rhombohedral gallium aluminum oxide (GaAlO3) [No. 160], -1% biaxial strain in the (0001) plane
functional: DFT (LDA)
remark: doubtful: it relaxed to a cell whose proportions differ from the given one's by over 8%
mean electron effective mass: 0.33 m_e

trigonal magnesium zinc oxide (MgZn5O6) [No. 156]
functional: DFT-PBEsol
mean electron effective mass: 0.18 m_e

BiSI [P3m1]
functional: r2SCAN+rVV10
mean electron effective mass: 1.41 m_e

monoclinic SrCa(TeO3)2 [No. 14]
functional: DFT-r2SCAN
mean electron effective mass: 1.79 m_e

delafossite CuScO2 [No. 166]
functional: DFT-r2SCAN
mean electron effective mass: 0.70 m_e

cubic BaSnO3 [Pm-3m], at 5 GPa
functional: PW91
mean electron effective mass: 0.18 m_e
measured: BaSnO3 (cubic perovskite, Pm-3m): electron mass = 0.19 m_e (film, 1.6e+19 carriers per cm³, n-type doped)

Ba8HfSn7O24 [I4/mmm]
functional: DFT-r2SCAN
mean electron effective mass: 0.26 m_e

O3-LiCoO2, -2% biaxial strain in the (10-10) plane
functional: DFT-PBEsol
mean electron effective mass: 1.53 m_e

trigonal beryllium zinc sulfide (BeZnS2) [No. 156], -2% uniaxial strain along [0001]
functional: DFT-PBEsol
mean electron effective mass: 0.46 m_e

NaCl-type SrO, +1% biaxial strain in the (111) plane, other dimensions held
functional: GLLB-SC
mean electron effective mass: 0.58 m_e
measured: unstrained SrO (Fm-3m): electron mass = 0.77 m_e (polaron, Hall mobility)

GaB2N2P [P3m1]
functional: DFT (LDA)
mean electron effective mass: 0.40 m_e

wurtzite GaSb [No. 186]
functional: r2SCAN+rVV10
mean electron effective mass: 0.12 m_e
measured: GaSb (F-43m): electron mass = 0.042 m_e (averaged)

trigonal HfSiC2 [No. 156], +1.6% biaxial strain in the (0001) plane
functional: TASK
mean electron effective mass: 0.30 m_e

trigonal MgZnSSe [No. 156], at 3 GPa
functional: DFT (LDA)
mean electron effective mass: 0.17 m_e

tetragonal magnesium zinc oxide (MgZn2O3) [No. 119], +1.5% uniaxial strain along [001]
functional: DFT-PBEsol
mean electron effective mass: 0.22 m_e

cubic rubidium telluride (Rb2Te) [No. 225], on the lattice of Rb2Se
functional: WC
mean electron effective mass: 0.29 m_e